{"compound": "Sc₂Te₂S", "space_group": "#166", "method": "rVV10", "volume of the unit cell (hexagonal axes) [Å³]": 396.5, "number of atoms in the cell": 15}
{"compound": "MnCl2", "space_group": "Pnnm", "method": "r2SCAN+rVV10", "conventional cell volume (Z = 2) [Å³]": 129.8, "volume per atom [Å³]": 21.63}
{"compound": "TiPbTe₃", "space_group": "#160", "method": "rev-vdW-DF2", "volume of the unit cell (hexagonal axes, Z = 3) [Å³]": 456.8}
{"compound": "NiRh₂", "space_group": "#12", "method": "DFT (r2SCAN)", "cell volume V [Å³]": 155.0, "number of atoms in the cell": 12}
{"compound": "SnInTi₄N₂", "space_group": "#187", "method": "DFT (r2SCAN)", "unit cell volume [Å³]": 114.4, "number of formula units Z": 1, "volume per atom [Å³]": 14.30}
{"compound": "Cu2Zn3O5", "space_group": "R3m", "method": "DFT-PBEsol", "unit cell volume (hexagonal axes) [Å³]": 344.7, "number of formula units Z": 3}
{"compound": "ordered RuP₀.₅As₀.₅", "space_group": "#26", "method": "PET-OMat-S (machine-learned potential)", "volume of the unit cell (8 atoms) [Å³]": 117.7}
{"compound": "ScEuF₅", "space_group": "#71", "method": "DFT (r2SCAN)", "cell volume (14 atoms) [Å³]": 245.4, "volume per atom [Å³]": 17.53}
{"compound": "BeZnMgS₃", "space_group": "#8", "method": "r2SCAN+rVV10", "unit cell volume (156 atoms) [Å³]": 2654}
{"compound": "Pt₅La", "space_group": "#191", "method": "optB88-vdW", "cell volume V [Å³]": 115.2, "number of atoms in the cell": 6, "volume per atom [Å³]": 19.19}
{"compound": "Li2Ba7Pb2P12O40", "space_group": "P-1", "method": "DFT-PBEsol", "cell volume [Å³]": 901.8, "number of atoms in the cell": 63}
{"compound": "PtCs₂H₂", "space_group": "#139", "method": "PET-MAD-S 1.6+D3(BJ) (machine-learned potential)", "unit-cell volume [Å³]": 249.6, "number of atoms in the cell": 10, "volume per atom [Å³]": 24.96}
{"compound": "wurtzite HgS", "space_group": "P63mc", "method": "Stillinger-Weber (force field)", "unit cell volume (4 atoms) [Å³]": 100.5}
{"compound": "SrIn2(P2S6)2", "space_group": "P2", "method": "r2SCAN+rVV10", "volume of the conventional unit cell (Z = 1) [Å³]": 455.2}
{"compound": "NiCo₂Ti", "space_group": "#63", "method": "DFT (r2SCAN)", "unit cell volume (Z = 4) [Å³]": 187.4, "volume per atom [Å³]": 11.71}
{"compound": "Al₃GaO₆", "space_group": "#146", "method": "r2SCAN+rVV10", "unit cell volume (hexagonal axes) [Å³]": 261.9, "number of formula units Z": 3}
{"compound": "Ti₄Li₄Na₂Te₉", "space_group": "#156", "method": "DFT (r2SCAN)", "unit cell volume [Å³]": 478.8, "number of atoms in the cell": 19, "volume per atom [Å³]": 25.20}
{"compound": "AlGaP₂", "space_group": "#156", "method": "DFT (LDA)", "unit cell volume [Å³]": 79.48, "number of formula units Z": 1, "volume per atom [Å³]": 19.87}
{"compound": "rock-salt PbS", "method": "CHGNet 0.3.0 (machine-learned potential)", "unit-cell volume [Å³]": 217.2, "number of formula units Z": 4}
{"compound": "FeMg₃O₄", "space_group": "#65", "method": "PET-OMat-S (machine-learned potential)", "remark": "not the ground state", "cell volume V (16 atoms) [Å³]": 158.1}
{"compound": "Zn₂HgCdS₄", "space_group": "#121", "method": "DFT (r2SCAN)", "cell volume V [Å³]": 359.4, "number of atoms in the cell": 16}
{"compound": "Au₂TaNb₂", "space_group": "#69", "method": "PET-MAD-S 1.6 (machine-learned potential)", "unit cell volume (20 atoms) [Å³]": 354.0}
{"compound": "CoSi4", "space_group": "I4/mmm", "method": "DFT-PBEsol", "cell volume [Å³]": 138.4, "number of formula units Z": 2}
{"compound": "PtPbCSn", "space_group": "P3m1", "method": "DFT (r2SCAN)", "cell volume V [Å³]": 170.1, "number of formula units Z": 2, "volume per atom [Å³]": 21.27}